First-principles data

Q: What does r2SCAN+rVV10 shifted to the HSE06 gap give for MgHgSn2P4 in No. 82?
A: The calculated onset above band gap is 0.05 eV, the onset of direct absorption at 10 per μm is 2.35 eV, the direct absorption at 589 nm is 6.1 per μm and the efficiency of an ideal solar cell 0.5 μm thick by direct absorption is 31.1 %.

Q: What does r2SCAN+rVV10 shifted to the HSE06 gap give for RbSmTe2 in No. 166 (remark: 4f levels left out)?
A: The calculated onset above band gap is 0.87 eV, the onset of direct absorption at 10 per μm is 2.87 eV, the direct absorption at 589 nm is 0.00 per μm and the efficiency of an ideal solar cell 0.5 μm thick by direct absorption is 4.8 %.

Task: estimate the r2SCAN shifted to the HSE06 gap result for BiCuZrS4 in No. 74.
Answer: calculated onset above band gap 0.41 eV, onset of direct absorption at 10 per μm 2.12 eV, direct absorption at 589 nm 9.6 per μm and efficiency of an ideal solar cell 0.5 μm thick by direct absorption 21.8 %

Q: What does r2SCAN+U shifted to the HSE06 gap give for CuCoGaF6 in No. 163?
A: The calculated onset above band gap is 0.19 eV, the onset of direct absorption at 10 per μm is 3.80 eV, the direct absorption at 589 nm is 0.00 per μm and the efficiency of an ideal solar cell 0.5 μm thick by direct absorption is 12.7 %.

Task: estimate the r2SCAN+rVV10 shifted to the HSE06 gap result for KCuTeBr6 in C2.
Answer: calculated onset above band gap 0.03 eV, onset of direct absorption at 10 per μm 2.39 eV, direct absorption at 589 nm 0.00 per μm and efficiency of an ideal solar cell 0.5 μm thick by direct absorption 16.7 %

Q: What does r2SCAN shifted to the HSE06 gap give for PbDyCuSe3 in No. 62 (remark: 4f levels left out)?
A: The calculated onset above band gap is 0.12 eV, the onset of direct absorption at 10 per μm is 2.69 eV, the direct absorption at 589 nm is 0.00 per μm and the efficiency of an ideal solar cell 0.5 μm thick by direct absorption is 17.0 %.

Task: estimate the r2SCAN shifted to the HSE06 gap result for Np2H4S in No. 166.
Answer: calculated onset above band gap 0.02 eV, onset of direct absorption at 10 per μm 2.39 eV, direct absorption at 589 nm 5.0 per μm and efficiency of an ideal solar cell 0.5 μm thick by direct absorption 23.2 %

Task: estimate the r2SCAN+rVV10 shifted to the HSE06 gap result for Ac2GeBr2 in No. 164.
Answer: calculated onset above band gap 0.03 eV, onset of direct absorption at 10 per μm 1.10 eV, direct absorption at 589 nm 19 per μm and efficiency of an ideal solar cell 0.5 μm thick by direct absorption 29.1 %

Q: What does r2SCAN shifted to the HSE06 gap give for Li3Tl3PtO8 in No. 166?
A: The calculated onset above band gap is 0.22 eV, the onset of direct absorption at 10 per μm is 3.35 eV, the direct absorption at 589 nm is 0.17 per μm and the efficiency of an ideal solar cell 0.5 μm thick by direct absorption is 15.8 %.

Q: What does r2SCAN+U shifted to the HSE06 gap give for SrCoPuO5 in No. 15?
A: The calculated onset above band gap is 0.40 eV, the onset of direct absorption at 10 per μm is 2.38 eV, the direct absorption at 589 nm is 0.00 per μm and the efficiency of an ideal solar cell 0.5 μm thick by direct absorption is 13.2 %.

Task: estimate the r2SCAN shifted to the HSE06 gap + SOC result for W2MoTe4Se2 in No. 156.
Answer: calculated onset above band gap 0.71 eV, onset of direct absorption at 10 per μm 1.69 eV, direct absorption at 589 nm 28 per μm and efficiency of an ideal solar cell 0.5 μm thick by direct absorption 8.5 %

Q: What does r2SCAN shifted to the HSE06 gap give for SrBePF in P4/nmm?
A: The calculated onset above band gap is 0.76 eV, the onset of direct absorption at 10 per μm is 3.12 eV, the direct absorption at 589 nm is 0.026 per μm and the efficiency of an ideal solar cell 0.5 μm thick by direct absorption is 7.3 %.